Calculated properties

Compound & Symmetry & Theory & Remark & Result \\
\hline
Cr5Ni5Rh2 & C2/m & DFT (r2SCAN) & - & total spin moment 0.00 μB/formula unit \\
CoRh$_2$Si$_2$ & P$\bar{3}$m1, trigonal & DFT (r2SCAN) & - & total spin moment 0.00 μB/formula unit \\
Mg$_4$ZnNi$_3$O$_8$ & P$\bar{6}$m2, hexagonal & AM05+U & another spin order may be lower & net moment per formula unit 6.00 μB \\
W2O3 & R-3c & r2SCAN+U & - & total spin moment 0.00 μB per formula unit \\
AgAuCl4 & C2/c & optB86b-vdW & - & total magnetic moment 0.00 μB per formula unit \\
Na$_2$GeS$_3$ & P2$_1$/c, monoclinic & r2SCAN+rVV10 & - & magnetic moment per formula unit 0.00 μB \\
Ti2MnFe3 & R-3m & DFT (r2SCAN) & - & net moment 6.83 μB/formula unit \\
Ta$_2$Zn$_4$N & P$\bar{6}$, hexagonal & DFT (r2SCAN) & - & net moment per formula unit 0.00 μB \\
Ca3NiMnO6 & R-3c & DFT (PBEsol) & not the ground state & net magnetic moment 5.00 μB per formula unit \\
Au3Ti6N4 & P-31m & DFT (r2SCAN) & - & net moment per formula unit 0.00 μB \\
Ge31Si & R-3m & DFT (r2SCAN) & - & total magnetic moment 0.00 μB per formula unit \\
FeI$_2$F & P4$_2$/mmc, tetragonal & r2SCAN+rVV10 & - & total spin moment 0.00 μB per formula unit \\
Y$_2$MnBBi & P$\bar{1}$, triclinic & r2SCAN+rVV10 & the magnetic order is undecided & total spin moment per formula unit 0.00 μB \\
TiMoGa$_6$ & Cmcm, orthorhombic & DFT (r2SCAN) & - & total magnetic moment 0.00 μB per formula unit \\
Fe$_3$O$_2$(O$_2$)$_3$ & R$\bar{3}$m, rhombohedral & hybrid DFT (HSE06) & - & total magnetic moment 6.00 μB per formula unit \\
spinel ZnAl$_2$S$_4$ & - & r2SCAN+rVV10 & - & magnetic moment 0.00 μB/formula unit \\